Calculated properties

At the DFT (PBEsol) level, rhombohedral Gd3Sc3TeO12 [#146] shows an electron effective mass of 1.38 m₀.
At the DFT-LDA level, cubic Mg4SSe3 [#221] (at 12 GPa) shows a mean atomic volume of 16.7 Å^3/atom.
According to r²SCAN+rVV10, Rb3Tl2Br9 [P-3m1] has a m*_DOS (electrons) of 0.16 m₀, a N_C (300 K) of 1.5e+18 per cm³, a ΔE to next CB of 2.58 eV, a m_h* of 1.8 m₀, a valence band DOS mass of 5.8 m₀ and a valence-band effective DOS at room temperature of 3.5e+20 per cm³.
According to AFQMC on cohesion (with the RPA's size correction), tetragonal MgHgTe2 [#115] has an atomisation energy per atom calculated with AFQMC of 2.37 eV per atom and a correlation share of E_coh of 45 %.
At the PBEsol with the coupling to phonons level, cubic ThTl3 [#221] shows a Sommerfeld constant γ of 7.90 mJ/(mol K²).
At the r2SCAN meta-GGA level, C14 Laves phase ErTc2 shows a mean Bader effective charge Q_B of Er of 1.45 e and a mean Bader effective charge Q_B of Tc of -0.73 e.
According to rev-vdW-DF2, hexagonal TiNbAl [#194] has an enthalpy of formation of -0.33 eV per atom.
According to r2SCAN meta-GGA, monoclinic RhIr3Ge4 [#6] has a D(E_F) of 0.49 per eV per atom.
According to r2SCAN meta-GGA, NaMgPdCl6 [C2/c] has a theoretical band gap of 0.44 eV.
At the r²SCAN with HSE06 band edges level, N on Se's site in Mg3SeS2 [Immm] (remark: further charges may be stable) shows an emission FWHM at room temperature for electron capture in charge state 0 of 0.59 eV.
At the r2SCAN meta-GGA level, Ce3Au6Sn5 [Pmmn] shows a D(E_F) of 0.41 per eV per atom.
At the r2SCAN meta-GGA level, tetragonal Hf3ZrZnGa11 [#99] shows a V_zz(Zr) of 0.21 ×10²¹ V/m², a Zr quadrupolar asymmetry parameter η_Q of 0.00, a Zr quadrupolar coupling constant C_Q (absolute value) of 0.912 MHz, a highest Zr NQR frequency of 0.274 MHz, a V_zz(Zn) of 5.14 ×10²¹ V/m² and a Zn quadrupolar asymmetry parameter η_Q of 0.00.
At the DFT (PBEsol) level, tetragonal HfZrCo2As2 [#115] (keeping the HfZrIr2As2 lattice) shows a minimum optical phonon frequency ω_min at the Γ point (imaginary modes negative) of 99.16 cm⁻¹.
According to r²SCAN+rVV10, melt-quenched amorphous Ge33Te35Se32 (remark: a learned potential made the glass) has a specific mass of 4.90 g/cc.
According to r2SCAN meta-GGA, tetragonal Mg2Au6Zn [#136] has a V_zz(Mg) of -0.24 ×10²¹ V/m², a Mg quadrupolar asymmetry parameter η_Q of 0.31, a Mg quadrupolar coupling constant C_Q (absolute value) of 1.16 MHz, a highest Mg NQR frequency of 0.342 MHz, a V_zz(Zn) of 2.66 ×10²¹ V/m² and a Zn quadrupolar asymmetry parameter η_Q of 0.17.
According to r2SCAN meta-GGA, rhombohedral Hf2AlN [#166] has a bulk modulus B_0 of 160 GPa.
At the DFT (PBEsol) level, TiNbSi4 [C2/m] shows a mean atomic volume of 14.3 Å^3/atom.
At the r2SCAN meta-GGA level, trigonal Ba3Bi2ZnO9 [#164] shows a V_zz(Bi) of 8.16 ×10²¹ V/m², a Bi quadrupolar asymmetry parameter η_Q of 0.00, a Bi quadrupolar coupling constant C_Q (absolute value) of 83.3 MHz, a highest Bi NQR frequency of 13.9 MHz, a V_zz(Zn) of -0.40 ×10²¹ V/m² and a Zn quadrupolar asymmetry parameter η_Q of 0.00.
At the r²SCAN+U level, triclinic KNi2CoO6 [#1] shows a G of 42 GPa and a Young's modulus (Y) of 106 GPa.
According to r²SCAN+rVV10, Co2MnNb4Se12 [C2/m] has a first-neighbor distance r(Co–Se) of 2.34 Å, a first-neighbor distance r(Mn–Se) of 2.40 Å and a first-neighbor distance r(Nb–Se) of 2.52 Å.
At the MACE-MPA-0 (machine-learned potential) level, cubic RhZn7 [#225] shows an enthalpy of formation of -0.17 eV per atom.
At the r²SCAN+rVV10 level, NiVTe [P-3m1] shows a V quadrupolar coupling constant C_Q (absolute value) of 8.15 MHz, a highest V NQR frequency of 1.75 MHz, a V_zz(Te) of -7.17 ×10²¹ V/m² and a Te quadrupolar asymmetry parameter η_Q of 0.00.
At the r²SCAN+rVV10 with HSE06 band edges level, a fluorine-for-oxygen substitution in triclinic Sn(IO3)4 [#2] (2i, frac. coords. 0.27 0.14 0.55, atomic μ fixed by the host's decomposition phases) shows a defect formation energy E^f for a mid-gap Fermi level of 0.76 eV.
At the r2SCAN meta-GGA level, tetragonal Mo3B2 [#127] shows an enthalpy of formation of -0.40 eV per atom.